Computed values

* GeSi7 in Cm: r²SCAN cell volume (16 atoms) 326.4 Å³
* YCuF$_{6}$ in R$\bar{3}$m: BLYP (remark: doubtful) volume of the unit cell (hexagonal axes) 283.0 Å³, number of formula units Z 3, volume per atom 11.79 Å³
* tetragonal perovskite KNbO$_{3}$: SCAN+rVV10 unit cell volume 64.09 Å³, number of formula units Z 1
* ordered Cd$_{0.375}$Hg$_{0.625}$S$_{0.5}$Se$_{0.5}$ in P3m1: PBEsol volume of the unit cell 428.8 Å³, number of atoms in the cell 16, volume per atom 26.80 Å³
* rock-salt CsCl in Fm$\bar{3}$m: MACE-MPA-0 (machine-learned potential) volume of the unit cell (8 atoms) 349.7 Å³
* rhombohedral AgK$_4$RbSb$_2$ in R$\bar{3}$m, #166: PBEsol unit cell volume (hexagonal axes) 886.5 Å³, number of formula units Z 3
* ordered InP$_{0.5}$Sb$_{0.5}$ in P$\bar{4}$m2: PBEsol unit cell volume 118.8 Å³, number of atoms in the cell 4, volume per atom 29.70 Å³
* CaYPS in R3m: r²SCAN volume of the conventional unit cell (hexagonal axes) 280.5 Å³, number of formula units Z 3
* Th$_{2}$Ir$_{2}$O$_{7}$ in Fd$\bar{3}$m: r²SCAN cell volume (88 atoms) 1154 Å³
* Zr$_{3}$SnO$_{8}$ in I$\bar{4}$2m: r²SCAN unit-cell volume (Z = 2) 273.6 Å³
* Cr2NbN3 in Immm: PBEsol unit cell volume 110.5 Å³, number of formula units Z 2
* Cu2IrZn in P4/mmm: PET-OMAD-S (machine-learned potential) unit cell volume 49.77 Å³, number of formula units Z 1
* TiMnNiGa in F-43m: r²SCAN unit cell volume (16 atoms) 212.5 Å³, volume per atom 13.28 Å³
* Pd8Ga2Bi in C2/m: PBEsol unit-cell volume (22 atoms) 339.6 Å³
* C10H8 in P21/c: rVV10 unit cell volume 332.2 Å³, number of formula units Z 2
* BiCdO2I in P21/m: r2SCAN+rVV10 cell volume V (Z = 2) 218.5 Å³, volume per atom 21.85 Å³